[r²SCAN] FePdPt6 (space group P4/mmm): magnetization M = 0.68 μB per atom
[TPSS] Sc₃CoAg₂ (space group No. 123): magnetization M = 0.09 μB per atom
[HSE06+SOC] PtHg₄ (space group No. 229): Seebeck coefficient S (undoped, DOS scattering, 300 K) = 2 μV K⁻¹, Seebeck coefficient S (undoped, DOS scattering, 600 K) = 1 μV K⁻¹, Seebeck coefficient S (undoped, DOS scattering, 900 K) = -6 μV K⁻¹
[r²SCAN] Y₃FeGe₃ (space group No. 12): maximum spin moment within an atomic sphere = 2.59 Bohr magnetons
[r²SCAN+rVV10] CaCd3Se4 (space group P-43m): volumetric mass density = 4.81 g/cm^3, decomposition energy ΔEd (compound minus competing phases) = 111 meV per atom, crystal binding energy relative to isolated atoms = 3.14 eV per atom
[HSE06+BSE] Fr2AsOF5 (space group I4mm), at 1.5 GPa: binding energy of the lowest zero-momentum exciton = 2.463 eV, lowest dipole-allowed exciton energy = 2.871 eV, refractive index n at 589 nm with electron-hole interaction = 1.603
[r²SCAN] Ag₂GeS₂Te(100) surface (space group No. 44), 8.3 Å thick film: surface ionization potential (IP) = 5.65 eV
[r²SCAN] YSi₃ (space group No. 63): mean atoms-in-molecules (AIM) charge on Y = 1.59 e, mean atoms-in-molecules (AIM) charge on Si = -0.53 e
[MACE-MPA-0 (machine-learned potential)] Ni3Si (space group Pm-3m), +4.5% shear strain between [110] and [001]: lowest zone-centre optic mode frequency (negative when imaginary) = 156.2 cm^-1
[r²SCAN] Co₆NiPt (space group No. 12): shear elastic modulus = 89.8 GPa, E = 236 GPa, transverse contraction ratio = 0.31, volumetric mass density = 11 g/cm^3, bulk modulus (K) = 212 GPa, universal anisotropy = 2.1
[r²SCAN] HfCo₆Zn₅ (space group No. 65): heat of formation = 0.00 eV per atom
[r²SCAN] Heusler MnNi₂Sb: mean density of states in a window of roughly ±0.2 eV centred on EF = 0.493 states/eV per atom, average Fermi velocity = 4.814 10⁵ m/s, spin polarization around the Fermi energy = -16.22 %, highest spin moment of any atom = 3.960 Bohr magnetons
[r²SCAN] Ba3CaAu4 (space group P4/mmm): mean Bader basin volume V_Bader of Ba = 27.1 Å^3, mean Bader basin volume V_Bader of Ca = 14.2 Å^3, mean Bader basin volume V_Bader of Au = 35.2 Å^3
[r²SCAN+U] NiSnO₃ (space group No. 148), temp. 300 K: ω at 50% κph accumulation = 65 cm^-1, ω at 90% κph accumulation = 183 cm^-1
[r²SCAN0] CsAlO₂ (space group No. 227): magnetization M = 0.00 μB per atom
[r²SCAN] SiO₂/HfO₂ (amorphous, oxide dipole layer with Ag/C = 75/25) (remark: a learned potential made the glass): threshold voltage shift ΔVth = -0.906 V, thickness added by the inserted layer = 2.37 angstrom, energy relative to the crystalline oxide, normalised per cation = -0.076 eV